First-principles data

crystal, space group, method, remark, result
rhombohedral CaAl2P2, R-3m, DFT-PBEsol, -, unit cell volume (hexagonal axes) 315.4 Å³; number of formula units Z 3
cubic BNbO4, F-43m, MACE-MPA-0 (machine-learned potential), -, unit cell volume 446.5 Å³; number of formula units Z 4
tetragonal Pb2MoWO8, I-4, DFT-PBEsol, -, cell volume V (24 atoms) 354.2 Å³; volume per atom 14.76 Å³
monoclinic NiHfTa2O8, P2, DFT-PBE, -, conventional cell volume (12 atoms) 141.2 Å³
HfTiSn, P63/mmc, DFT-r2SCAN, -, volume of the conventional unit cell 120.0 Å³; number of formula units Z 2
alpha-CsCl, -, DFT-PBE, -, cell volume V 74.40 Å³; number of atoms in the cell 2
orthorhombic KSe2, Fmmm, r2SCAN+rVV10, -, volume of the conventional unit cell (24 atoms) 730.3 Å³
cubic InAlS3, Pm-3m, SevenNet-0 (machine-learned potential), -, unit-cell volume 104.0 Å³; number of formula units Z 1; volume per atom 20.79 Å³
tetragonal GaVO4, P4_2/mmc, DFT-r2SCAN, -, cell volume (Z = 4) 269.5 Å³
monoclinic Ta2Ti4CN2, C2, DFT-r2SCAN, -, unit cell volume 229.8 Å³; number of formula units Z 2
monoclinic W3MoIr2Cu2, Pm, DFT-r2SCAN, -, cell volume 115.3 Å³; number of formula units Z 1
cubic Sc2IrAg, Fm-3m, vdW-DF-cx, -, unit cell volume 281.9 Å³; number of formula units Z 4
hexagonal FeTe, P6_3/mmc, r2SCAN+rVV10, -, volume of the unit cell 78.14 Å³; number of formula units Z 2
tetragonal LiAsO2, P4mm, MACE-MPA-0+D3(BJ) (machine-learned potential), doubtful: it relaxed to a cell whose proportions differ from the given one's by over 8%, cell volume V (Z = 1) 53.39 Å³
tetragonal ZrO2, P4/nbm, DFT-PBEsol, -, cell volume V (12 atoms) 131.9 Å³
tetragonal Mg2Mn2SeTe3, P-4m2, DFT-HSE06, not the ground state, unit cell volume 252.1 Å³; number of formula units Z 1